{"compound": "chalcopyrite silver indium telluride", "method": "the study of doping limits (r2SCAN+rVV10, against HSE06's band edges)", "n-type Fermi-level pinning position below the conduction band edge [eV]": 0.20, "p-type doping limit above the VBM [eV]": -0.12, "higher of the two doping limits, each measured into the gap from its band edge [eV]": 0.20}